Simulation summary

Formula	Symmetry	Method	Mn orbital moment for magnetization along the a axis [μ_B]
LaMn3Sc4O12	Im-3	r2SCAN + SOC	-0.010